With r2SCAN, we obtain for Cs2PbTa6Cl18 (space group R-3) a hole effective mass in the ab plane of 16 m_e and a hole effective mass along c of 5.2 m_e.